{"compound": "CdZnBe3S5", "space_group": "P1", "method": "HSE", "calculated band gap [eV]": 4.19}
{"compound": "orthorhombic GeIF3", "space_group": "Cmc21", "system": "at 3 GPa", "method": "HSE06+D3", "calculated band gap [eV]": 3.99}
{"compound": "tetragonal MgTa2Rh3", "space_group": "P4/mmm", "method": "r²SCAN", "calculated band gap [eV]": 0.00}
{"compound": "monoclinic Ac3PtO6", "space_group": "P2/m", "method": "HSE", "calculated band gap [eV]": 1.57}
{"compound": "orthorhombic Sr2PtO4", "space_group": "Cmmm", "method": "HSE", "calculated band gap [eV]": 2.62}
{"compound": "monoclinic Y5InN6", "space_group": "P2/m", "system": "+2.4% biaxial strain in the (010) plane", "method": "GGA-PBEsol", "calculated band gap [eV]": 0.49}
{"compound": "monoclinic Ba2ZnSi2S7", "space_group": "C2/c", "method": "HSE", "calculated band gap [eV]": 3.90}
{"compound": "orthorhombic BaAu", "space_group": "Pnma", "method": "r²SCAN", "calculated band gap [eV]": 0.00}